Calculated properties

Task: estimate the r²SCAN result for MoO₆Tl₂ (Aea2) (remark: no self-trapped carrier was found).
Answer: self-trapping energy of the electron polaron 0.00 eV

Task: estimate the r²SCAN result for O₅TaV (Pnma).
Answer: self-trapping energy of the electron polaron 0.19 eV and self-trapped electron level depth 1.07 eV

Task: estimate the r²SCAN result for Tl2UO6 (P321).
Answer: self-trapping energy of the electron polaron 0.03 eV and self-trapped electron level depth 0.60 eV